| formula | symmetry | method | result |
|---|---|---|---|
| LiHB2O4 | P1 | r2SCANh | unit cell volume (Z = 1) 71.84 Å³ |
| Ba8Ge8H3 | Pm | r2SCAN+rVV10 | volume of the unit cell (Z = 1) 535.2 Å³ |
| Na2AgI4 | C2/m | DFT-r2SCAN | unit cell volume 958.7 Å³; number of formula units Z 4 |
| Hf-Ni-Rh-In compound HfNiRhIn | F-43m | DFT-HSE06 | unit-cell volume 257.1 Å³; number of atoms in the cell 16 |
| mercury zinc cadmium selenide (Hg2Zn3CdSe6) | P1 | Stillinger-Weber (force field) | conventional cell volume 302.9 Å³; number of atoms in the cell 12 |
| Ti2N2O | C2/m | BEEF-vdW | unit-cell volume 222.9 Å³; number of formula units Z 4; volume per atom 11.14 Å³ |
| Be2Zn3STe4 | R3m | DFT-r2SCAN | unit-cell volume (hexagonal axes, 30 atoms) 737.6 Å³; volume per atom 24.59 Å³ |
| CH2P4 | P1 | rev-vdW-DF2 | unit cell volume 128.3 Å³; number of atoms in the cell 7 |
| zirconium niobium tantalum germanide (Zr2Nb3TaGe4) | Pm | SevenNet-l3i5 (machine-learned potential) | cell volume (10 atoms) 178.9 Å³ |
| lithium strontium copper arsenide (Li2Sr3CuAs3) | Cmcm | r2SCAN+rVV10 | unit cell volume 826.2 Å³; number of atoms in the cell 36 |
| thiospinel cobalt(II,III) sulfide | - | PET-MAD-S 1.6 (machine-learned potential) | unit cell volume 788.8 Å³; number of atoms in the cell 56 |
| Na-Ni-Pd compound Na4Ni3Pd3 | Cm | DFT-PBEsol | unit-cell volume 370.3 Å³; number of formula units Z 2 |